{"formula": "LiCo2Ge", "sg": "Fm-3m", "case": "double counting: fixed, bands: r2scan, kelvin: 600", "xc": "r²SCAN+DMFT at 600 K with a fixed double counting", "proportion of states on the magnetic ions at the poorer edge of the DMFT band gap, defined as 0 if the gap is absent or set by a broad band [%]": 0.00}
{"formula": "Ni2PtCu", "sg": "I4/mmm", "xc": "r²SCAN", "Ni 3d orbital occupancy per atom": 8.8, "centroid of the occupied Ni 3d PDOS (EF = 0) [eV]": -1.92, "Pt 5d orbital occupancy per atom": 9.1, "centroid of the occupied Pt 5d PDOS (EF = 0) [eV]": -3.82, "Cu 3d orbital occupancy per atom": 9.7, "centroid of the occupied Cu 3d PDOS (EF = 0) [eV]": -2.83}
{"formula": "tetragonal InSe₂Tl", "experiment": "band gap = 1.1 eV", "xc": "LDA", "computed band gap Eg [eV]": 0.22}
{"formula": "Li₂Pt(101̄1) surface", "sg": "#191", "case": "Li-terminated, with Pt beneath", "xc": "r²SCAN", "directionally averaged tensile surface stress [N/m]": 1.2}
{"formula": "MgPt₆Zn₅", "sg": "#71", "xc": "r²SCAN", "remark": "metallic, and in good metals electrons carry most of the heat", "bulk/shear modulus ratio": 2.62, "speed of longitudinal sound waves [km s⁻¹]": 4.37, "transverse wave speed cT [km s⁻¹]": 2.20, "average sound velocity [km s⁻¹]": 2.47, "Debye temperature [K]": 302, "lower limit of lattice thermal conductivity [W m⁻¹ K⁻¹]": 0.83}
{"formula": "AlGaMn", "sg": "#38", "xc": "r²SCAN", "slope of ln(magnetic moment) vs. ln(volume)": 1.51, "bulk modulus (K) [GPa]": 90.2}
{"formula": "Rh2PdAl8", "sg": "P-1", "xc": "r²SCAN", "minimum Al–Al interatomic distance [Å]": 2.44, "NN Rh–Al separation [Å]": 2.51, "NN Pd–Al separation [Å]": 2.58}
{"formula": "Cs2PbTa6Cl18", "sg": "R-3", "xc": "r²SCAN", "NN Ta–Cl separation [Å]": 2.46, "NN Pb–Cl separation [Å]": 2.92, "NN Cs–Cl separation [Å]": 3.55}
{"formula": "P-4m2 AlInAs2(100) [zincblende (110)] on F-43m BN(110)", "xc": "r²SCAN+rVV10", "work of separation [J m-2]": 0.25, "d_min (film–substrate) [Å]": 3.19, "potential step due to the interface dipole [eV]": 0.10}
{"formula": "S₂Zr", "sg": "#186", "case": "uniaxial [112̄0] strain of +2%", "xc": "r²SCAN+D3(BJ)", "lowest zone-centre optic mode frequency (negative when imaginary) [cm⁻¹]": 23.15}
{"formula": "cubic Sc2O3", "sg": "Ia-3", "case": "Si substituting for O, 1 in 24", "xc": "DD-RSH-CAM", "computed energy of the lowest unoccupied state relative to the highest occupied state [eV]": 3.169}
{"formula": "Al₂AsGa₃NP₃", "sg": "#20", "case": "+1.5% (001) biaxial strain", "xc": "r²SCAN", "computed band gap Eg [eV]": 1.41}